First-principles data

PBEsol+DMFT run on Ca3RhIn3Ge2 [P-62m] finished: electronic specific heat coefficient Cel/T = 15.885 mJ/(mol K²)
PBEsol+DMFT run on orthorhombic Y₂Ir₂Co [Immm], at 15 GPa finished: electronic specific heat coefficient Cel/T = 31.695 mJ/(mol K²)
PBEsol+DMFT run on AlB2-type VB2 [P6/mmm] finished: electronic specific heat coefficient Cel/T = 3.546 mJ/(mol K²); vs measured: Sommerfeld coefficient 4.83 mJ/(mol K²)
PBEsol+DMFT run on monoclinic NiTa₂Se₆ [C2/m] finished: electronic specific heat coefficient Cel/T = 4.464 mJ/(mol K²)